DFT results

r2SCAN+rVV10 gives Ag2Cd3Al in P63/mmc an average volume per atom of 18 Å³ per atom.

DD-RSH-CAM predicts that a vacancy on the F sublattice in weberite-type Ag2ZnAlF7 (Wyck. 4e, frac. coords [0, 0.25, 0.86]) has a (+/-) defect level above the top of the valence band of 5.61 eV and a (+/-) defect level below the bottom of the conduction band of 1.71 eV.

r2SCAN gives Ra2AgScO4 in P4/mmm an average volume per atom of 18 Å³ per atom.

derived from VASP (r2SCAN) and from the RPA on formation and cohesion (on r2SCAN's orbitals) predicts that InF3 in R-3c, No. 167 has a random-phase approximation energy of formation relative to the DFT value of 0.12 eV atom⁻¹.

LDA predicts that VO in R-3m, No. 166 (input structure in space group C2/m) (remark: doubtful: it includes the strain energy of another functional's geometry) has a formation enthalpy of -2.0 eV atom⁻¹. Experimentally, VO (face-centred cubic, Fm-3m) has a formation enthalpy of -431.8 kJ/mol (298 K).

DD-RSH-CAM predicts that a F atom occupying a Te lattice site in Mg4TeSe2S in P-4m2, No. 115 has a (+/0) defect level above the top of the valence band of 2.38 eV, a (+/0) defect level below the bottom of the conduction band of 1.26 eV, a (0/-) defect level above the top of the valence band of 2.78 eV and a (0/-) defect level below the bottom of the conduction band of 0.86 eV.

r2SCAN predicts that Ca4Rh in I41/amd, No. 141 has a shear modulus of 15.9 GPa, a tensile modulus of 39.7 GPa, a Poisson coefficient of 0.25, a mass per unit volume of 2.57 g/cm³, a bulk modulus of elasticity of 26.3 GPa and an A^U of 0.25.

HSE06 gives Ba2Ta2S7 in C2/m, No. 12 a computed direct band gap of 2.87 eV, a computed band gap including spin-orbit coupling of 2.73 eV and a computed minimum direct band gap with spin-orbit coupling of 2.83 eV.

r2SCAN predicts that ScZrRuPt in F-43m, No. 216 (biaxial ε∥ = +2%, (001) plane) has a mass per unit volume of 10.21 g/cm³, an average nearest-neighbor distance of 2.839 angstrom, a shortest bond length from Ru to its first coordination sphere of 2.839 angstrom, a distance from Ru to its farthest first-shell neighbor of 2.839 angstrom and a lattice strain perpendicular to the (001) planes of -3.346 %.

r2SCAN+rVV10 gives Y2Tc3Si in P63/mmc a shear modulus of 53 GPa and a tensile modulus of 145 GPa.

r2SCAN+U predicts that manganotantalite (MnTa2O6) has a Ta–O nearest-neighbor distance of 1.94 angstrom and a Mn–O nearest-neighbor distance of 2.06 angstrom.

r2SCAN+SOC gives h-BN in P63/mmc, No. 194 a spin splitting ΔEVB of 0.00 meV, a valence-band spin-splitting constant of 0.00 eV Å, a conduction band spin-splitting energy of 0.00 meV and a spin-splitting coefficient αCB of 0.00 eV Å.